Computed values

Mg2NiAs2 (magnesium nickel arsenide) (P63/mmc, #194) was studied in r2SCAN, where its C11 equals 175 GPa, its C12 equals 79.2 GPa, its C13 equals 45.8 GPa, its C33 equals 106 GPa and its C44 equals 23.6 GPa.
Rb5SbO5 (C2, #5) was studied in r2SCAN, where its C44 equals 7.8 GPa, its C55 equals 15.4 GPa, its C66 equals 17.0 GPa, its C15 equals 8.2 GPa, its C25 equals 1.1 GPa and its C35 equals -4.7 GPa.
Within r2SCAN, the Rh-Pd-Pt compound RhPd4Pt3 (Pmm2, #25) is found to have a C44 of 95.1 GPa, a C55 of 40.8 GPa and a C66 of 101 GPa.
Within r²SCAN+rVV10, C16H17NO4SZn (P21, #4) is found to have a C46 of -0.2 GPa.